We ran r²SCAN on orthorhombic CoMoP2 (Pnma, no. 62) and found that its bare intraband plasma frequency ħω_p is 2.88 eV, its lowest unscreened intraband plasma energy over electric-field directions is 2.31 eV, its energy of the lowest-lying plasmon is 22.56 eV, its opaque-surface solar absorptance α_sol is 50 %, its visible light transmittance of a 10 nm film is 23 % and its hyperbolic bandwidth is 0.00 eV.
When Rb2CuTe2 (C2/m) is calculated with r2SCAN+rVV10, the bare intraband plasma frequency ħω_p is 2.09 eV, the lowest unscreened intraband plasma energy over electric-field directions is 0.19 eV, the energy of the lowest-lying plasmon is 1.76 eV, the transparency bandwidth above the plasmon resonance is 1.43 eV, the opaque-surface solar absorptance α_sol is 67 % and the visible light transmittance of a 10 nm film is 96 %.
We ran r²SCAN on orthorhombic GaZn2LaGe (Imm2, no. 44) and found that its bare intraband plasma frequency ħω_p is 3.52 eV, its lowest unscreened intraband plasma energy over electric-field directions is 2.48 eV, its energy of the lowest-lying plasmon is 13.23 eV, its opaque-surface solar absorptance α_sol is 39 %, its visible light transmittance of a 10 nm film is 19 % and its hyperbolic bandwidth is 0.00 eV.
When HfAu6Zn6 (P6/mmm) is calculated with r²SCAN, the bare intraband plasma frequency ħω_p is 4.00 eV, the lowest unscreened intraband plasma energy over electric-field directions is 3.48 eV, the energy of the lowest-lying plasmon is 11.78 eV, the plasmonic figure of merit −ε′/ε″ at 633 nm is 0.17, the opaque-surface solar absorptance α_sol is 34 % and the visible light transmittance of a 10 nm film is 17 %.
When tetragonal Al2Ir2Mg (P4/mbm, no. 127) is calculated with r²SCAN, the bare intraband plasma frequency ħω_p is 5.31 eV, the lowest unscreened intraband plasma energy over electric-field directions is 4.68 eV, the energy of the lowest-lying plasmon is 20.99 eV, the plasmonic figure of merit −ε′/ε″ at 633 nm is 0.58, the opaque-surface solar absorptance α_sol is 39 % and the visible light transmittance of a 10 nm film is 35 %.
When CsCl-type MoTa is calculated with r²SCAN, the bare intraband plasma frequency ħω_p is 8.05 eV, the energy of the lowest-lying plasmon is 11.45 eV, the plasmonic figure of merit −ε′/ε″ at 633 nm is 0.17, the opaque-surface solar absorptance α_sol is 34 %, the visible light transmittance of a 10 nm film is 27 % and the interband ε2 averaged over 800–2500 nm is 29.
When tetragonal Sn3Pt4PdCa2 (P-4m2, no. 115) is calculated with r²SCAN, the bare intraband plasma frequency ħω_p is 3.83 eV, the energy of the lowest-lying plasmon is 11.67 eV, the plasmonic figure of merit −ε′/ε″ at 633 nm is 0.45, the opaque-surface solar absorptance α_sol is 39 %, the visible light transmittance of a 10 nm film is 34 % and the hyperbolic bandwidth is 0.00 eV.
We ran r²SCAN on trigonal Pt8Y3Sr (P3m1, no. 156) and found that its bare intraband plasma frequency ħω_p is 2.88 eV, its lowest unscreened intraband plasma energy over electric-field directions is 2.75 eV, its plasmonic figure of merit −ε′/ε″ at 633 nm is 0.01, its opaque-surface solar absorptance α_sol is 42 %, its visible light transmittance of a 10 nm film is 23 % and its hyperbolic bandwidth is 0.00 eV.
When tetragonal Sn2LaSr (P4/mmm, no. 123) is calculated with r²SCAN, the bare intraband plasma frequency ħω_p is 4.83 eV, the lowest unscreened intraband plasma energy over electric-field directions is 3.31 eV, the energy of the lowest-lying plasmon is 11.95 eV, the plasmonic figure of merit −ε′/ε″ at 633 nm is 0.05, the opaque-surface solar absorptance α_sol is 44 % and the visible light transmittance of a 10 nm film is 29 %.
When tetragonal La9Sb5O5 (P4/n, no. 85) is calculated with r2SCAN+rVV10, the bare intraband plasma frequency ħω_p is 2.06 eV, the lowest unscreened intraband plasma energy over electric-field directions is 1.22 eV, the energy of the lowest-lying plasmon is 0.91 eV, the transparency bandwidth above the plasmon resonance is 0.00 eV, the opaque-surface solar absorptance α_sol is 69 % and the visible light transmittance of a 10 nm film is 45 %.
We ran r²SCAN on tetragonal Pd4Mg8La (I4/mmm, no. 139) and found that its bare intraband plasma frequency ħω_p is 3.67 eV, its lowest unscreened intraband plasma energy over electric-field directions is 3.15 eV, its energy of the lowest-lying plasmon is 10.53 eV, its plasmonic figure of merit −ε′/ε″ at 633 nm is 1.1, its opaque-surface solar absorptance α_sol is 27 % and its visible light transmittance of a 10 nm film is 37 %.
When rhombohedral Bi2ScSr (R-3m, no. 166) is calculated with r2SCAN+rVV10, the bare intraband plasma frequency ħω_p is 3.27 eV, the lowest unscreened intraband plasma energy over electric-field directions is 2.62 eV, the energy of the lowest-lying plasmon is 13.22 eV, the opaque-surface solar absorptance α_sol is 59 %, the visible light transmittance of a 10 nm film is 44 % and the hyperbolic bandwidth is 0.00 eV.